DFT results

With r²SCAN, we obtain for TiNiPd (space group C2/m, #12) an electronic DOS at the Fermi energy of 0.54 per eV per atom.

Calculations on TaWO6 (space group Fm-3m, #225) with r²SCAN yield an electronic DOS at the Fermi energy of 0.32 per eV per atom.

Calculations on CoPaON (space group P4/mmm, #123) with r²SCAN yield an electronic DOS at the Fermi energy of 0.55 per eV per atom.

Calculations on Mg4RhPdSi2 (space group P-6m2, #187) with r²SCAN yield an electronic DOS at the Fermi energy of 0.17 per eV per atom.

With r²SCAN, we obtain for CaY2Cu2AgIn3 (space group Amm2, #38) an electronic DOS at the Fermi energy of 0.54 per eV per atom.

With r²SCAN, we obtain for LaY4Al2 (space group R-3m) an electronic DOS at the Fermi energy of 0.77 per eV per atom.

Calculations on BaAu3GaAl (space group Cmcm, #63) with r²SCAN yield an electronic DOS at the Fermi energy of 0.42 per eV per atom.

Calculations on Ti2Fe2IrPdAl2 (space group P-4m2, #115) with r²SCAN yield an electronic DOS at the Fermi energy of 0.34 per eV per atom.

With r²SCAN, we obtain for HoPtGe (space group Pnma, #62) an electronic DOS at the Fermi energy of 0.38 per eV per atom.

With r²SCAN, we obtain for η-carbide Mo6Fe6C an electronic DOS at the Fermi energy of 0.72 per eV per atom.

Calculations on Pd7ZnP2 (space group I4/mmm) with r²SCAN yield an electronic DOS at the Fermi energy of 0.36 per eV per atom.

Calculations on Ba3Rh4Ge16 (space group I4/mmm, #139) with r²SCAN yield an electronic DOS at the Fermi energy of 0.46 per eV per atom.

Calculations on AgTe2 (space group Pa-3, #205) with r2SCAN+rVV10 yield an electronic DOS at the Fermi energy of 0.59 per eV per atom.

Calculations on Pd2Cu5Au5 (space group C2/m, #12) with r²SCAN yield an electronic DOS at the Fermi energy of 0.27 per eV per atom.

Calculations on Cr5Rh6Ir (space group Immm, #71) with r²SCAN yield an electronic DOS at the Fermi energy of 0.82 per eV per atom.

With r2SCAN+rVV10, we obtain for Y6Sb3AsSe2 (space group C2/m, #12) an electronic DOS at the Fermi energy of 0.28 per eV per atom.

With r²SCAN, we obtain for Hf5Ru6Zn (space group Immm) an electronic DOS at the Fermi energy of 0.39 per eV per atom.

With r²SCAN, we obtain for CuAl (space group P4/nmm, #129) an electronic DOS at the Fermi energy of 0.22 per eV per atom.

Calculations on MnFe2InC (space group C2/m, #12) with r²SCAN yield an electronic DOS at the Fermi energy of 0.38 per eV per atom.

Calculations on Sr2Rh3PdBi4 (space group P-4m2, #115) with r2SCAN+rVV10 yield an electronic DOS at the Fermi energy of 0.58 per eV per atom.

With r²SCAN, we obtain for TlRhUS3 (space group Cmcm, #63) an electronic DOS at the Fermi energy of 0.47 per eV per atom.

Calculations on LaRh2GaSn (space group P4/nmm) with r²SCAN yield an electronic DOS at the Fermi energy of 0.78 per eV per atom.

Calculations on CoCrGeO6 (space group P42nm, #102) with r2SCAN+U yield an electronic DOS at the Fermi energy of 0.088 per eV per atom.

Calculations on Co3As (space group Cmcm, #63) with r²SCAN yield an electronic DOS at the Fermi energy of 0.52 per eV per atom.

With r²SCAN, we obtain for Sc6GaS4 (space group Cmcm, #63) an electronic DOS at the Fermi energy of 0.53 per eV per atom.

Calculations on Zr3CTe (space group Cmcm, #63) with r²SCAN yield an electronic DOS at the Fermi energy of 0.29 per eV per atom.

Calculations on Ca5Mg4In (space group P4/mmm, #123) with r²SCAN yield an electronic DOS at the Fermi energy of 0.72 per eV per atom.

Calculations on UPu2S5 (space group Pnma, #62) with r²SCAN yield an electronic DOS at the Fermi energy of 0.34 per eV per atom.

With r²SCAN, we obtain for antiperovskite Mn3ZnN (space group Pm-3m) an electronic DOS at the Fermi energy of 0.37 per eV per atom.

Calculations on LaBi2O6 (space group P-31m, #162) with r²SCAN yield an electronic DOS at the Fermi energy of 0.41 per eV per atom.

Calculations on SrPd2Sn2 (space group C2/m, #12) with r²SCAN yield an electronic DOS at the Fermi energy of 0.37 per eV per atom.

With r²SCAN, we obtain for NiInZrSe3 (space group P21/m, #11) an electronic DOS at the Fermi energy of 0.41 per eV per atom.